Calculated properties

Cs2Se2TeTi (Cmcm, #63) by r2SCAN+rVV10 → closest Ti–Se contact distance 2.52 Å, closest Ti–Te contact distance 2.60 Å, closest Cs–Se contact distance 3.59 Å
R-3c IrF3(0001) on F-43m BAs(110) by r2SCAN+rVV10 → minimum interfacial distance 1.31 Å, interfacial dipole 1.64 eV
B4BaSe7 (Pmn21, #31) by r²SCAN → compression modulus 56 GPa
BrCsIIn (Pm, #6) by r2SCAN+rVV10 → energy above hull (E_hull) 83 meV/atom, atomisation energy per atom 2.80 eV atom⁻¹, volumetric mass density 4.39 g cm⁻³, E_form (SOC) -1.199 eV atom⁻¹